Simulation summary

Task: estimate the r²SCAN+rVV10 result for BaSbS2F (P-1, no. 2).
Answer: C45 0.0 GPa, C46 1.4 GPa and C56 0.1 GPa

Task: estimate the r2SCAN result for ErRh2CuB (P4/mmm, no. 123).
Answer: density ρ 10.52 g/cm3 and DOS(E_F) 0.288 per eV per atom

Q: What does r²SCAN with HSE06's shift give for B0.36N0.27H0.21Si0.16 glass (density 2.786 g/cm³) (remark: a learned potential made the glass; this method failed a lab check: refractive index)?
A: The refractive index at 633 nm is 2.804.

Task: estimate the r2SCAN result for TiNi2ZnAl4 (I4/mmm, no. 139).
Answer: aluminum electric field gradient (V_zz) 1.94 ×10²¹ V/m², EFG asymmetry (Al) 0.48, magnitude of the Al quadrupole coupling constant 6.87 MHz and highest Al NQR frequency 1.98 MHz